Calculated properties

compound  symmetry  method  remark  result  expt.
BN3Sr3  P4/mmm  r2SCAN  -  density 4.27 g/cm³; energy above competing phases -38 meV/atom; cohesive energy 4.82 eV/atom  -
Cs2TiW3O12  R3m  r2SCAN  -  density 6.47 g/cm³; energy above competing phases -9 meV/atom; cohesive energy 6.12 eV/atom  -
Hf7O16Sr2  R-3  r2SCAN  -  density 8.94 g/cm³; energy above competing phases 4 meV/atom; cohesive energy 7.51 eV/atom  -
BeH7KOs  P63mc  r2SCAN  -  density 3.65 g/cm³; energy above competing phases 86 meV/atom; cohesive energy 3.01 eV/atom  -
Co70B30 glass  -  r2SCAN  a learned potential made the glass  density 8.079 g/cm³; mean coordination 12.005; mean bond length 2.349 Å; formation energy -0.010 eV/atom  -
Ba2GaH2LiP2  P-4m2  r2SCAN  -  density 4.25 g/cm³; energy above competing phases -6 meV/atom; cohesive energy 3.35 eV/atom  -
AlCoMnV  P4mm  r2SCAN  -  density 6.77 g/cm³  -
AlCu2Pt4Zn  P4/mmm  r2SCAN  -  density 15.07 g/cm³; energy above competing phases -6 meV/atom; cohesive energy 5.04 eV/atom; states at Fermi level 0.27 per eV per atom  -
MoSi  P4/nmm  r2SCAN  -  density 7.40 g/cm³; energy above competing phases 57 meV/atom; cohesive energy 5.52 eV/atom; states at Fermi level 0.30 per eV per atom  -
O4SbV  Pnna  r2SCAN  elastically unstable  density 5.24 g/cm³  O4SbV (P42/mnm): density 5980 kg/m³
Mn39Co34B27 glass  -  r2SCAN  a learned potential made the glass  density 7.038 g/cm³; mean coordination 11.865; mean bond length 2.451 Å; formation energy -0.058 eV/atom  -
Se4SnSrZn  Fdd2  r2SCAN+rVV10  -  density 5.00 g/cm³; energy above competing phases 13 meV/atom; cohesive energy 3.65 eV/atom  Se4SnSrZn (orthorhombic): density 5.009 g/cm³ (X-ray density)